Formula & Space group & Theory & Result \\
\hline
Zn$_4$SnGeO$_8$ & C2/m & r2SCAN+D3(BJ) & conventional cell volume 614.9 Å³; number of formula units Z 4 \\
Ho$_2$CP$_2$O$_2$ & C2/m & PBEsol & volume of the unit cell (14 atoms) 236.0 Å³ \\
Ag$_2$ZnSiO$_4$ & I$\bar{4}$2m & SevenNet-0 (machine-learned potential) & volume of the conventional unit cell 213.8 Å³; number of formula units Z 2; volume per atom 13.37 Å³ \\
BaSr$_2$Ti$_3$O$_9$ & P4/mmm & r2SCAN & conventional cell volume 183.7 Å³; number of formula units Z 1 \\
InBr & Cmcm & optB86b-vdW & conventional cell volume (8 atoms) 253.8 Å³; volume per atom 31.73 Å³ \\
YScAl$_2$O$_6$ & Imm2 & PBEsol & cell volume (20 atoms) 195.7 Å³ \\
Ba2CdIn & Fm-3m & LDA & volume of the conventional unit cell (16 atoms) 548.0 Å³ \\
Sr$_2$MoO$_5$ & C2 & HSE06 & unit-cell volume (16 atoms) 279.0 Å³ \\